Simulation summary

BiSF (space group P3m1, no. 156) | r2SCAN+rVV10 | number of 2p electrons per fluorine atom in filled states 5.6 | F 2p-band center vs. VBM (occupied states) -4.21 eV
K8PuO6 (space group R-3) | r2SCAN+rVV10 | number of 2p electrons per oxygen atom in filled states 4.9 | band center ε_2p − EF of occupied O states -3.28 eV